Simulation summary

When NiCo3O8 (No. 166) is calculated with DFT-HSE06 (remark: other calculations of this phase find no net moment), the magnetic moment is 3.0 μB/formula unit.
When UB4 (uranium tetraboride) (No. 127) is calculated with vdW-DF-cx, the magnetic moment is 0.00 μB/formula unit.